Calculated properties

DFT-r2SCAN gives rhombohedral BaZr4(PO4)6 (#148) (at 300 K) a phonon thermal conductivity of 1.1 W/mK, a phonon thermal conductivity of the isotopically pure crystal of 1.1 W/mK, a κ_lat (grain size 100 nm) of 1.1 W/mK, a lattice contribution to the thermal diffusivity of 0.62 mm²/s and a heat capacity at constant volume (Cv) of 1.83 MJ/(m³ K).

DFT-r2SCAN predicts that monoclinic Ra2TiO4 (#14) has a compression modulus of 62 GPa.

r2SCAN+rVV10 predicts that the SrSb2O6(11-20) (P-31m)/SrGeTeO6(11-20) (P312) interface has an ideal work of separation of 2.89 J/m², a smallest cross-interface atomic separation of 1.88 Å and an interface dipole barrier of 0.118 eV.

DFT-HSE06 predicts that LaCuSnS3 (Cmcm) has a computed minimum direct band gap of 2.17 eV, a bandgap calculated with spin–orbit coupling (SOC) of 1.95 eV and a computed spin-orbit-corrected direct band-gap energy of 2.15 eV.